DFT results

Compound, Symmetry, Case, Method, Remark, Substitution energy [eV]
Ba3Si2As4, C2/c, "Sb substituting for As (next to 2 Si), 1 in 16", PBEsol, -, 0.55
AlB2P3, "Pmm2, no. 25", "germanium-for-aluminum substitution, 1 in 8", r2SCAN-L, doubtful: it includes the strain energy of another functional's geometry, 1.66